DFT results

[MACE-MPA-0 (machine-learned potential)] Fe3Ir (space group P63/mmc): formation energy = 0.05 eV per atom
[DFT (PBEsol)] gallium indium phosphide (GaIn2P3) (space group Imm2): formation energy = -0.26 eV per atom
[DFT (r2SCAN)] Y2Ir2In (space group C2/c): formation energy = -0.85 eV per atom
[DFT (r2SCAN)] strontium platinum indium germanide (Sr2Pt4InGe3) (space group P-4m2): formation energy = -0.83 eV per atom
[BLYP] tetragonal Nb5Ge3: formation energy = -0.31 eV per atom
[DFT (PBEsol)] bismoclite (BiOCl): formation energy = -1.34 eV per atom; vs experiment: formation enthalpy -371.1 kJ/mol (tetragonal, 298 K)
[DFT (PBEsol)] ScYCS (space group R3m): formation energy = -1.37 eV per atom
[r2SCANh] CdMgSi2P4 (space group I-4): formation energy = -0.42 eV per atom
[vdW-DF3-opt2] Ba2TeH2 (space group I4/mmm) (remark: doubtful: it includes the strain energy of another functional's geometry): formation energy = -1.10 eV per atom
[r2SCAN+rVV10] sodium zinc gallium bromide (NaZnGaBr4) (space group P21/m): formation energy = -1.06 eV per atom
[r2SCAN+rVV10] francium mercury selenide (Fr2HgSe) (space group Fm-3m): formation energy = -0.89 eV per atom
[HSE06+D3(BJ)] ZrTaS4 (space group Cm): formation energy = -1.41 eV per atom
[DFT (r2SCAN)] copper scandium fluoride (Cu2ScF8) (space group C2/m): formation energy = -2.61 eV per atom
[PET-OMat-S (machine-learned potential)] intermetallic Y3Pd3CdPb2 (space group Amm2): formation energy = -0.72 eV per atom
[r2SCAN+rVV10] intermetallic Ti5WCo4 (space group P4/mmm): formation energy = -0.22 eV per atom
[DFT (r2SCAN)] ordered Mg0.2Zn0.8Pd (space group P4/mmm): formation energy = -0.62 eV per atom
[DFT (r2SCAN)] Nb8Sn2Ge (space group C2/m): formation energy = -0.19 eV per atom
[DFT (r2SCAN)] potassium beryllium indium fluoride (KBeInF6) (space group P21/m): formation energy = -3.15 eV per atom
[hybrid DFT (HSE06)] Sn2Cd2Se3Te (space group P4mm) (remark: doubtful: it includes the strain energy of another functional's geometry): formation energy = -0.43 eV per atom
[B3LYP] delafossite CuLaO2: formation energy = -2.65 eV per atom
[DFT (PBEsol)] CdGeAsSb (space group Cc): formation energy = 0.01 eV per atom
[hybrid DFT (HSE06)] intermetallic Sc2Ni2Zn (space group Immm) (remark: doubtful: it includes the strain energy of another functional's geometry): formation energy = -0.51 eV per atom
[DFT (r2SCAN)] intermetallic YPd3Au3 (space group R-3): formation energy = -0.51 eV per atom
[DFT (r2SCAN)] Ag3ZnO2 (space group Pmm2): formation energy = -0.57 eV per atom